crystal & symmetry & case & functional & remark & directional harmonic mean hole mass ⟨1/m$_h$*⟩⁻¹ [m_0] \\
\hline
NbVO$_5$ & Cc, no. 9 & uniaxial [010] strain of +2% & LAK & - & 2.371 \\
Sr$_2$ZnBiAs & Cmc2$_1$, no. 36 & - & EV93 & doubtful: the gap is so narrow that the bands may be inverted & 0.145 \\